PET-OMat-S (machine-learned potential) gives MgCr2Se4 (Fd-3m) a unit cell volume of 1246 Å³ and a number of atoms in the cell of 56.
DFT (r2SCAN) predicts that C15 LaPt2 (Fd-3m) has a unit cell volume (24 atoms) of 478.4 Å³.
DFT (r2SCAN) gives Ta5VP2 (C2) a unit cell volume (Z = 4) of 504.0 Å³.
DFT (r2SCAN) gives ZnAl12 (R-3) a conventional cell volume (hexagonal axes, Z = 3) of 617.4 Å³.
DFT-PBE gives TaSi3C2Ge2 (Cmm2) a unit cell volume of 254.9 Å³ and a number of atoms in the cell of 16.
DFT-PBEsol gives Al5Pt4Mn (P4/mmm) a cell volume V (10 atoms) of 139.5 Å³.
DFT (r2SCAN) gives La2ScSbO7 (Imma) a volume of the conventional unit cell (44 atoms) of 609.8 Å³.
DFT-PBEsol predicts that Os2O5 (C2/m) has a volume of the unit cell (Z = 2) of 180.2 Å³.
DFT (r2SCAN) predicts that PaTiO4 (P2/c) has a volume of the unit cell of 143.6 Å³ and a number of formula units Z of 2.
PET-MAD-S 1.6 (machine-learned potential) predicts that HfTi2CN2 (P3m1) has a volume of the conventional unit cell (Z = 1) of 63.08 Å³.
hybrid DFT (HSE06) predicts that ZrRuNiGa (F-43m) has a volume of the unit cell of 235.4 Å³ and a number of atoms in the cell of 16.
DFT-PBEsol predicts that FeNi2B2 (C2/m) has a unit cell volume of 85.17 Å³ and a number of atoms in the cell of 10.
r2SCAN+rVV10 gives Cs4SrCdTe4 (I222) a unit cell volume (Z = 2) of 957.8 Å³.
DFT (LDA) gives NaYAsBr (R3m) a conventional cell volume (hexagonal axes, Z = 3) of 303.5 Å³.
DFT (r2SCAN) predicts that SrTiO3 (P21/m) has a unit cell volume of 163.4 Å³ and a number of atoms in the cell of 10.
r2SCAN+rVV10 gives PrBi3Se6 (P21/m) a volume of the conventional unit cell of 580.4 Å³, a number of atoms in the cell of 20 and a volume per atom of 29.02 Å³.
PET-MAD-S 1.6 (machine-learned potential) predicts that ZrHfO4 (Cmmm) has a cell volume of 152.4 Å³ and a number of formula units Z of 2.
hybrid DFT (HSE06) gives AgCuSb (P4/nmm) a unit cell volume of 113.8 Å³, a number of atoms in the cell of 6 and a volume per atom of 18.97 Å³.
DFT (r2SCAN) predicts that V2O5 (I4/mmm) has a volume of the unit cell of 213.4 Å³ and a number of formula units Z of 2.
DFT (r2SCAN) gives PtGaAlO5 (Cc) a conventional cell volume of 319.7 Å³ and a number of atoms in the cell of 32.
DFT-PBEsol predicts that A15 Zr3Au has a conventional cell volume of 161.9 Å³ and a number of atoms in the cell of 8.
DFT (r2SCAN) gives Rb2ZrTe3 (P21/c) a unit-cell volume (24 atoms) of 955.9 Å³.
DFT (r2SCAN) gives BaCu2Cd(CN)4 (P4/mmm) a unit cell volume (12 atoms) of 238.1 Å³ and a volume per atom of 19.84 Å³.
AM05 predicts that hcp Al (P63/mmc) has a conventional cell volume of 32.37 Å³ and a number of atoms in the cell of 2.
DFT (r2SCAN) predicts that Ca3GaO (Pm-3m) has a conventional cell volume of 108.7 Å³, a number of formula units Z of 1 and a volume per atom of 21.74 Å³.
DFT (r2SCAN) predicts that Hg2ZnTe3 (I-4m2) has a unit cell volume (12 atoms) of 395.8 Å³.
DFT-PBEsol predicts that Li2PbGeS3Se (Cm) has a unit cell volume of 335.8 Å³, a number of formula units Z of 2 and a volume per atom of 20.99 Å³.
DFT (LDA) predicts that MgScTi2N (P4/mmm) has a cell volume V (Z = 1) of 74.60 Å³ and a volume per atom of 14.92 Å³.
DFT (r2SCAN) predicts that ordered Zr0.5Ti0.5N (R-3m) has a volume of the unit cell (hexagonal axes, 12 atoms) of 129.4 Å³ and a volume per atom of 10.78 Å³.
SevenNet-l3i5 (machine-learned potential) predicts that ScNbO4 (Cmmm) has a cell volume (Z = 2) of 147.7 Å³.
DFT (r2SCAN) gives SrMoO4 (I4/mcm) a unit-cell volume (Z = 4) of 349.6 Å³.
DFT-PBEsol gives SnPb3CGe3 (Amm2) a unit cell volume of 434.3 Å³ and a number of atoms in the cell of 16.